- C10H20N4O3 (P-1): r2SCAN+rVV10 hole effective mass along a direction 19° from [011] 4.4 m0, m* of holes at 19° from the c-axis 8.9 m0
- Na4CuPd3O8 (C2/m): r2SCAN hole effective mass along a direction 28° from [101] 1.6 m0, effective hole mass parallel to b 3.1 m0, hole effective mass along a direction 11° from [10−1] 23 m0
- Y2WO6 (yttrium oxytungstate) (P42/mnm): r2SCAN basal-plane hole effective mass 2.5 m0, m*h,∥c 2.3 m0
- NaFeSe2 (C2/c): r2SCAN m*h,∥c 0.76 m0, effective hole mass parallel to b 4.1 m0, mh* normal to the bc plane 13 m0
- Na3I2Br (Immm): r2SCAN+rVV10 m*h,a 0.50 m0, effective hole mass parallel to b 2.8 m0
- C13H20BrNO4 (P-1): r2SCAN+rVV10 effective mass of holes at 5° to the b-axis 13 m0, effective hole mass along a direction tilted 8° from the normal to the a–b plane 21 m0
- Rb2TcBr4F2 (C2/m): r2SCAN+rVV10 effective hole mass along a direction tilted 25° from the normal to the a–b plane 2.6 m0, effective hole mass parallel to b 6.4 m0, hole effective mass along a direction 6° from [10−1] 9.9 m0
- UTeI (Pmmn): r2SCAN+rVV10 m*h,a 1.3 m0